crystal	space group	method	spectral reflectance R(λ) at 450 nm [%]	spectral reflectance R(λ) at 550 nm [%]	spectral reflectance R(λ) at 633 nm [%]	spectral reflectance R(λ) at 650 nm [%]
orthorhombic Sr<sub>2</sub>Pd<sub>3</sub>Bi<sub>3</sub>	Immm	r²SCAN+rVV10	47	43	46	46
Ca2AgZn	Amm2	r2SCAN	66	71	71	72
monoclinic Ta<sub>2</sub>PtSe<sub>4</sub>S<sub>2</sub>	C2/m	r²SCAN+rVV10	35	34	33	32
hexagonal DyPtP	P-6m2	r2SCAN	36	41	47	47
MgZrPtGa	F-43m	r2SCAN	42	43	48	48
triclinic Nb<sub>4</sub>Ru<sub>5</sub>Ir	P-1	r2SCAN	62	61	62	62
hexagonal LaPt<sub>3</sub>In<sub>3</sub>	P6<sub>3</sub>/m	r2SCAN	44	53	55	57
orthorhombic Rh<sub>2</sub>PtZn<sub>8</sub>	Immm	r2SCAN	51	57	58	58
tetragonal CaPdAu<sub>6</sub>	P4/mmm	r2SCAN	51	54	62	65
La2Ru	Pnma	r2SCAN	53	52	53	53
orthorhombic LaCu<sub>7</sub>Zn<sub>5</sub>	Imm2	r2SCAN	59	63	73	74
tetragonal CaIrGe<sub>3</sub>	I4mm	r2SCAN	47	49	62	63
orthorhombic NbV<sub>2</sub>Ir	Ama2	r2SCAN	63	67	66	67
Ti2AuN	P63/mmc	r2SCAN	51	55	50	50
cubic HfVCo<sub>4</sub>	F-43m	r2SCAN	60	59	62	63
tetragonal V<sub>5</sub>Cr<sub>4</sub>Pd	P4/mmm	r2SCAN	58	54	50	50